Computed values

r²SCAN gives orthorhombic LaMnGa4 [Cmcm] an energy above hull (E_hull) of 97 meV/atom, a cohesive energy (E_coh) of 3.52 eV/atom, a total DOS at the Fermi energy of 0.43 per eV per atom, a bare electronic specific heat coefficient γ of 6.12 mJ/(mol K²) and a ρ of 6.75 g/cm³.

r²SCAN predicts that SrLaMg [I4mm] has an energy above hull (E_hull) of 92 meV/atom, a cohesive energy (E_coh) of 2.47 eV/atom, a total DOS at the Fermi energy of 0.85 per eV per atom, a bare electronic specific heat coefficient γ of 6.03 mJ/(mol K²) and a ρ of 3.60 g/cm³.

r2SCAN+rVV10 predicts that K3Ag2CdCl9 [P-3m1] has an energy above hull (E_hull) of 46 meV/atom, a cohesive energy (E_coh) of 2.93 eV/atom, a total DOS at the Fermi energy of 0.21 per eV per atom, a bare electronic specific heat coefficient γ of 7.5 mJ/(mol K²) and a ρ of 3.24 g/cm³.

r²SCAN gives orthorhombic TiNiCu [Pnma] an energy above hull (E_hull) of 0.0 meV/atom, a cohesive energy (E_coh) of 4.72 eV/atom, a total DOS at the Fermi energy of 0.40 per eV per atom, a bare electronic specific heat coefficient γ of 2.82 mJ/(mol K²) and a ρ of 7.46 g/cm³.

r2SCAN+rVV10 predicts that CsPb2HgBr8 [P-1] has an energy above hull (E_hull) of 50 meV/atom, a cohesive energy (E_coh) of 2.61 eV/atom, a total DOS at the Fermi energy of 0.04 per eV per atom, a bare electronic specific heat coefficient γ of 1.2 mJ/(mol K²), a ρ of 5.79 g/cm³ and a formation energy per atom including spin-orbit coupling of -0.935 eV/atom.

r2SCAN+U gives cubic SrMn3Cr4O12 [Im-3] an energy above hull (E_hull) of 3 meV/atom, a total DOS at the Fermi energy of 0.41 per eV per atom, a bare electronic specific heat coefficient γ of 19.4 mJ/(mol K²) and a ρ of 5.40 g/cm³.

r²SCAN predicts that monoclinic ScPd2Al2 [C2/m] has an energy above hull (E_hull) of 91 meV/atom, a cohesive energy (E_coh) of 4.70 eV/atom, a total DOS at the Fermi energy of 0.35 per eV per atom, a bare electronic specific heat coefficient γ of 4.10 mJ/(mol K²) and a ρ of 6.16 g/cm³.

r²SCAN gives Sr3Pt4Si2 [C2/m] an energy above hull (E_hull) of 47 meV/atom, a cohesive energy (E_coh) of 5.16 eV/atom, a total DOS at the Fermi energy of 0.35 per eV per atom, a bare electronic specific heat coefficient γ of 7.47 mJ/(mol K²), a ρ of 8.96 g/cm³ and a formation energy per atom including spin-orbit coupling of -0.970 eV/atom.

r²SCAN predicts that Y4Ni3Pd [Pm] has an energy above hull (E_hull) of 13 meV/atom, a cohesive energy (E_coh) of 4.82 eV/atom, a total DOS at the Fermi energy of 0.75 per eV per atom, a bare electronic specific heat coefficient γ of 14.08 mJ/(mol K²) and a ρ of 6.41 g/cm³.

r²SCAN gives orthorhombic MnIr6Ga5 [Immm] an energy above hull (E_hull) of 0.0 meV/atom, a cohesive energy (E_coh) of 5.49 eV/atom, a total DOS at the Fermi energy of 0.16 per eV per atom, a bare electronic specific heat coefficient γ of 4.6 mJ/(mol K²), a ρ of 15.55 g/cm³ and a formation energy per atom including spin-orbit coupling of -0.452 eV/atom.

r2SCAN+U predicts that BiFe2PaO8 [I-4m2] has an energy above hull (E_hull) of 158 meV/atom, a total DOS at the Fermi energy of 0.07 per eV per atom, a bare electronic specific heat coefficient γ of 1.9 mJ/(mol K²), a ρ of 7.12 g/cm³ and a formation energy per atom including spin-orbit coupling of -1.991 eV/atom.

r²SCAN predicts that tetragonal SrCu8P4 [I4/m] has an energy above hull (E_hull) of 3 meV/atom, a cohesive energy (E_coh) of 3.90 eV/atom, a total DOS at the Fermi energy of 0.28 per eV per atom, a bare electronic specific heat coefficient γ of 8.6 mJ/(mol K²) and a ρ of 6.19 g/cm³.